Calculations on Pm6CoCl10 (P-1) with r2SCAN+rVV10 (remark: 4f levels left out) yield an energy above the hull (EAH) of 0.0 meV per atom, a crystallographic density Dx of 4.37 g cm⁻³ and a net moment of the non-4f electrons of 0.00 μB per formula unit.
Calculations on tetragonal Eu2H5Ir (I4mm) with DFT (r2SCAN) yield an energy above the hull (EAH) of 0.0 meV per atom, a cohesion energy of 3.58 eV atom⁻¹, a crystallographic density Dx of 7.91 g cm⁻³ and a formation energy per atom including spin-orbit coupling of -0.682 eV atom⁻¹.
With r2SCAN+rVV10, we obtain for C20H32CoN10O8 (P-1) an energy above the hull (EAH) of 274 meV per atom, a cohesion energy of 4.52 eV atom⁻¹ and a crystallographic density Dx of 1.56 g cm⁻³.
Calculations on CsBi2Br7 (P-1) with r2SCAN+rVV10 yield an energy above the hull (EAH) of 0.0 meV per atom, a cohesion energy of 2.72 eV atom⁻¹, a crystallographic density Dx of 5.15 g cm⁻³ and a formation energy per atom including spin-orbit coupling of -1.029 eV atom⁻¹.
Calculations on C10H20O2 (P21) with r2SCAN+rVV10 yield an energy above the hull (EAH) of 76 meV per atom, a cohesion energy of 4.33 eV atom⁻¹ and a crystallographic density Dx of 1.19 g cm⁻³.
With DFT (r2SCAN), we obtain for monoclinic Ag3Li2O6Os (C2/m) an energy above the hull (EAH) of 0.0 meV per atom, a cohesion energy of 4.14 eV atom⁻¹, a crystallographic density Dx of 7.22 g cm⁻³ and a formation energy per atom including spin-orbit coupling of -1.060 eV atom⁻¹.
With r2SCAN+U, we obtain for SrLaCrO4 (I4mm) an energy above the hull (EAH) of 0.0 meV per atom and a crystallographic density Dx of 6.11 g cm⁻³.
With r2SCAN+U, we obtain for trigonal Cl6LiNaU (P-31c) an energy above the hull (EAH) of 0.0 meV per atom and a crystallographic density Dx of 3.37 g cm⁻³.
Calculations on triclinic AsInSSe3 (P1) with r2SCAN+rVV10 yield an energy above the hull (EAH) of 96 meV per atom, a cohesion energy of 3.08 eV atom⁻¹ and a crystallographic density Dx of 4.56 g cm⁻³.
Calculations on triclinic Cl6CrPbTl2 (P-1) with r2SCAN+U+rVV10 yield an energy above the hull (EAH) of 47 meV per atom, a crystallographic density Dx of 5.21 g cm⁻³ and a formation energy per atom including spin-orbit coupling of -1.191 eV atom⁻¹.
With r2SCAN+U, we obtain for monoclinic Cl6In3Pu (P2_1/c) an energy above the hull (EAH) of 37 meV per atom and a crystallographic density Dx of 4.11 g cm⁻³.
With DFT (r2SCAN), we obtain for rhombohedral Ca2HgO6Os (R3) an energy above the hull (EAH) of 47 meV per atom, a cohesion energy of 4.84 eV atom⁻¹, a crystallographic density Dx of 6.49 g cm⁻³ and a formation energy per atom including spin-orbit coupling of -1.865 eV atom⁻¹.
Calculations on Cu2GaAlTe4 (I-42m) with r2SCAN+rVV10 yield an energy above the hull (EAH) of 9 meV per atom, a cohesion energy of 3.48 eV atom⁻¹, a crystallographic density Dx of 5.65 g cm⁻³ and a formation energy per atom including spin-orbit coupling of -0.341 eV atom⁻¹.
With r2SCAN+rVV10, we obtain for orthorhombic FeK2Se2 (Ibam) an energy above the hull (EAH) of 11 meV per atom, a cohesion energy of 3.48 eV atom⁻¹ and a crystallographic density Dx of 3.43 g cm⁻³.
Calculations on rhombohedral Cl2La2Si (R-3m) with r2SCAN+rVV10 yield an energy above the hull (EAH) of 30 meV per atom, a cohesion energy of 5.07 eV atom⁻¹ and a crystallographic density Dx of 4.10 g cm⁻³.
Calculations on monoclinic F5MnSr (C2/c) with r2SCAN+U yield an energy above the hull (EAH) of 0.0 meV per atom and a crystallographic density Dx of 3.50 g cm⁻³.
With r2SCAN+U, we obtain for tetragonal F7Mn2Rb2Tl (I4/mmm) an energy above the hull (EAH) of 22 meV per atom, a crystallographic density Dx of 5.12 g cm⁻³ and a formation energy per atom including spin-orbit coupling of -2.812 eV atom⁻¹.
With r2SCAN+rVV10, we obtain for C13H8N2O5 (Fdd2) an energy above the hull (EAH) of 473 meV per atom, a cohesion energy of 5.19 eV atom⁻¹ and a crystallographic density Dx of 1.58 g cm⁻³.
With DFT (r2SCAN), we obtain for orthorhombic O4Sr3Zn (Cmmm) an energy above the hull (EAH) of 192 meV per atom, a cohesion energy of 4.73 eV atom⁻¹ and a crystallographic density Dx of 5.24 g cm⁻³.
With r2SCAN+rVV10, we obtain for triclinic C12H17NO3 (P-1) an energy above the hull (EAH) of 190 meV per atom, a cohesion energy of 4.64 eV atom⁻¹ and a crystallographic density Dx of 1.29 g cm⁻³.
Calculations on orthorhombic NiPS (Pbcn) with r2SCAN+rVV10 yield an energy above the hull (EAH) of 3 meV per atom, a cohesion energy of 4.31 eV atom⁻¹ and a crystallographic density Dx of 4.32 g cm⁻³.
With r2SCAN+rVV10, we obtain for orthorhombic Ag2Cs2PaTe4 (C222) an energy above the hull (EAH) of 132 meV per atom, a cohesion energy of 3.58 eV atom⁻¹, a crystallographic density Dx of 5.91 g cm⁻³ and a formation energy per atom including spin-orbit coupling of -0.824 eV atom⁻¹.
With DFT (r2SCAN), we obtain for cubic Ba2O6SnZr (Fm-3m) an energy above the hull (EAH) of 0.0 meV per atom, a cohesion energy of 6.06 eV atom⁻¹, a crystallographic density Dx of 6.67 g cm⁻³ and a formation energy per atom including spin-orbit coupling of -3.052 eV atom⁻¹.
Calculations on triclinic C9H17NO2 (P-1) with r2SCAN+rVV10 yield an energy above the hull (EAH) of 78 meV per atom, a cohesion energy of 4.43 eV atom⁻¹ and a crystallographic density Dx of 1.37 g cm⁻³.